HSE06+SOC predicts that CdSe/Ga0.1875Al0.8125Sb, (110) orientation, at the in-plane lattice constant of GaSb (remark: this method failed a lab check: barrier for electrons) has an electron barrier from the first layer into the second of 1.259 eV.
DFT (r2SCAN) predicts that a random alloy of LaAs0.75V0.25O4 [#14] has a formation energy of -2.77 eV per atom.
DFT (r2SCAN) gives intermetallic YPd2Ag [#123] a bulk modulus of 118 GPa.
DFT (r2SCAN) predicts that LaPtGe2As [#107] has a lowest optical phonon at the zone centre (negative if imaginary) of 62.05 cm⁻¹.
DFT (r2SCAN) predicts that intermetallic Mg8Cu2In [#12] has a colour CIELAB (L*) of 93, a colour CIELAB (a*) of 0.00, a colour CIELAB (b*) of 0.00 and a colour CIELAB (C*) of 0.00.
r2SCAN+rVV10 predicts that intermetallic LaCuBi2 [#129] has a Poisson ratio of 0.31, a density of 9.77 g/cm³ and a hydrostatic bulk modulus of 64.4 GPa.
r2SCAN+rVV10 predicts that HfBi2 [Pnnm] has a states at Fermi level with spin-orbit coupling of 0.26 per eV per atom.
r2SCAN+rVV10 predicts that InAlP2Se8 [P222] has a quadrupole coupling size (Al) of 3.93 MHz and a highest NQR line (Al) of 1.10 MHz.
DFT (r2SCAN) predicts that calcium gallium silicide (Ca2GaSi2) [#12] has a permittivity at 633 nm (ε1) of 8.7 and a permittivity at 633 nm (ε2) of 10.
r2SCAN shifted to the HSE06 gap predicts that lanthanum bismuth oxide (La4Bi2O9) [#1] has a refractive index at long wavelengths of 2.01, an electronic permittivity of 4.05, a refractive index at 589 nm of 2.07, a birefringence at long wavelengths of 0.077, a birefringence at 589 nm of 0.091 and a Abbe number of 23.
Experiment gives Cu2ZnSiS4 (β, orthorhombic) a density of 3.981 g/cm³ (180 K, X-ray density). DFT (r2SCAN) gives stannite copper zinc silicon sulfide [#121] a shear modulus of 38.5 GPa, a Young's modulus of 101 GPa, a Poisson ratio of 0.31, a density of 4.05 g/cm³, a hydrostatic bulk modulus of 88.3 GPa and a universal anisotropy index of 0.73.
PET-OMat-S (machine-learned potential) predicts that strontium calcium germanide (SrCaGe) [#216] has a longitudinal speed of sound in a polycrystal of 4.186 km/s, a transverse speed of sound in a polycrystal of 2.416 km/s and an elastic Debye temperature of 245.2 K.
DFT (r2SCAN) predicts that Sr2Ag2Au4Al [I4/mmm] has an interband ε2 (0.5 eV) of 28, an interband ε2 (0.75 eV) of 40, an interband ε2 (1 eV) of 34, an interband ε2 (1.25 eV) of 22, an interband ε2 (1.5 eV) of 17 and an interband ε2 (2 eV) of 14.
DFT (r2SCAN) predicts that intermetallic YPdGa2Al4 [#123] has an elastic constant (C11) of 172 GPa, an elastic constant (C12) of 45.3 GPa, an elastic constant (C13) of 79.5 GPa, an elastic constant (C33) of 145 GPa, an elastic constant (C44) of 66.3 GPa and an elastic constant (C66) of 48.0 GPa.
DFT (r2SCAN) gives HfHSBr [R3m] a r2SCAN gap without the coupling of 2.55 eV.
DFT (r2SCAN) gives intermetallic NbPdAu [#107] a formation energy of -0.25 eV per atom.
DFT (r2SCAN) gives barium strontium oxide (BaSr3O4) [#221] a shear modulus of 51.7 GPa, a Young's modulus of 130 GPa, a Poisson ratio of 0.25, a density of 5.26 g/cm³, a hydrostatic bulk modulus of 87.7 GPa and a universal anisotropy index of 0.04.
r2SCAN+U predicts that cobalt gallium chromium oxide (CoGaCrO4) [#91] (T/K = 300) has a lattice thermal conductivity within one 100 nm grain (a) of 9.3 W/(m K), a lattice thermal conductivity within one 100 nm grain (b) of 9.3 W/(m K) and a lattice thermal conductivity within one 100 nm grain (c) of 10 W/(m K).
DFT (PBEsol) predicts that Pb2GeSe4 [P21/m] has a volume of 26.9 Å³ per atom.
TPSS gives Mo4CoRh [F-43m] a magnetic moment of 0.22 μB per atom.
r2SCAN+U gives copper manganese iron oxide (CuMnFeO4) [#91] an electron density of states mass of 4.0 m_e, an effective density of conduction states at 300 K of 2e+20 per cm³, a distance to the next conduction band of its spin of 0.00 eV, a distance to the conduction bottom of the other spin of 1.63 eV, a hole mass of 2.1 m_e and a hole density of states mass of 1.8 m_e.
DFT (r2SCAN) gives intermetallic Ca2La3Sn3 [#193] a field gradient Vzz (Ca) of 0.19 ×10²¹ V/m², a field gradient's asymmetry (Ca) of 0.00, a quadrupole coupling size (Ca) of 0.186 MHz, a highest NQR line (Ca) of 0.040 MHz, a field gradient Vzz (La) of -7.61 ×10²¹ V/m² and a field gradient's asymmetry (La) of 0.76.
DFT (r2SCAN) gives intermetallic SrCoAl2 [#63] a magnetic moment of 0.00 μB per atom.
DFT (r2SCAN) gives intermetallic Ca3Ag8 [#229] a states at the Fermi level of 0.41 per eV per atom.